SOGGA run on Ru7Ir3 (No. 187) finished: density of electronic states g(E) within roughly 0.2 eV on either side of the Fermi level = 0.785 states/eV per atom
r²SCAN run on SmRuGe (No. 139), elements: metals finished: E_form of the lowest-energy stoichiometric antisite pair = 3.24 eV
HSE06 with spin–orbit coupling run on CaY2Te4 (No. 10) finished: intrinsic Seebeck coefficient at 600 K = -121 uV/K, intrinsic Seebeck coefficient at 900 K = -122 uV/K
SevenNet-l3i5 (machine-learned potential) run on SrAg5Zn (I-4m2) finished: lowest optical-branch frequency at the BZ center (negative for an imaginary mode) = 26.38 cm-1
r²SCAN run on LaAgAu4 (No. 216) finished: electric field gradient V_zz at La = 0.00 ×10²¹ V/m², electric field gradient V_zz at Ag = 0.00 ×10²¹ V/m²
r2SCAN+U+rVV10 run on Cs3NiCl5 (P-1) finished: average Cs Bader charge = 0.87 e, average Ni Bader charge = 1.14 e, average Cl Bader charge = -0.75 e
r²SCAN run on Sc3RhC4 (Immm), (001) surface, ending in Sc over 2 C finished: surface formation energy = 1.96 J m⁻²
PBEsol run on LiGaSSe (I212121) finished: computed direct gap E_g,dir = 2.542 eV